Calculated properties

Task: estimate the r2SCAN+rVV10 result for InGa3Sb4 [P-43m].
Answer: shear modulus 30 GPa and Young's modulus 77 GPa

Task: estimate the r2SCAN+rVV10 result for KTlGeSe2S [C2/m].
Answer: shear modulus 9.4 GPa, Young's modulus 24.4 GPa, Poisson ratio 0.30, density 4.84 g/cm³, hydrostatic bulk modulus 19.4 GPa and universal anisotropy index 3.3

Q: What does r2SCAN meta-GGA give for BaNiCuAs2 [I-4m2]?
A: The shear modulus is 31.6 GPa, the Young's modulus is 81.6 GPa, the Poisson ratio is 0.29, the density is 6.65 g/cm³, the hydrostatic bulk modulus is 64.2 GPa and the universal anisotropy index is 1.1.

Task: estimate the r2SCAN meta-GGA result for Ca2(O2)F2 [C2/m].
Answer: shear modulus 45 GPa and Young's modulus 116 GPa

Task: estimate the r2SCAN+rVV10 result for La4P3Se [Cmmm].
Answer: shear modulus 47.0 GPa, Young's modulus 118 GPa, Poisson ratio 0.25, density 5.45 g/cm³, hydrostatic bulk modulus 78.7 GPa and universal anisotropy index 0.95

Task: estimate the r2SCAN meta-GGA result for Ca2InGe2 [P4/mbm].
Answer: shear modulus 37.1 GPa, Young's modulus 89.9 GPa, Poisson ratio 0.21, density 4.71 g/cm³, hydrostatic bulk modulus 51.7 GPa and universal anisotropy index 0.38

Task: estimate the r2SCAN meta-GGA result for TbMnSi [P4/nmm].
Answer: shear modulus 64.2 GPa, Young's modulus 154 GPa, Poisson ratio 0.20, density 6.91 g/cm³, hydrostatic bulk modulus 85.9 GPa and universal anisotropy index 0.11

Q: What does r2SCAN meta-GGA give for RhPt4 [R-3m]?
A: The shear modulus is 78.5 GPa, the Young's modulus is 214 GPa, the Poisson ratio is 0.36, the density is 19.5 g/cm³, the hydrostatic bulk modulus is 258 GPa and the universal anisotropy index is 0.51.

Task: estimate the r2SCAN+U result for Ni3MoO4(TeO3)2 [P2_12_12_1].
Answer: shear modulus 32.7 GPa, Young's modulus 81.7 GPa, Poisson ratio 0.25, density 5.11 g/cm³, hydrostatic bulk modulus 52.2 GPa and universal anisotropy index 0.35

Task: estimate the r2SCAN+rVV10 result for HgPb2Sb2 [R-3m].
Answer: shear modulus 12 GPa and Young's modulus 32 GPa

Task: estimate the r2SCAN meta-GGA result for Sc5Pt4Zn [P4/mmm].
Answer: shear modulus 49.3 GPa, Young's modulus 132 GPa, Poisson ratio 0.33, density 9.99 g/cm³, hydrostatic bulk modulus 131 GPa and universal anisotropy index 0.32

Q: What does r2SCAN meta-GGA give for KCaI3 (potassium calcium triiodide) [R3c]?
A: The shear modulus is 7 GPa and the Young's modulus is 18 GPa.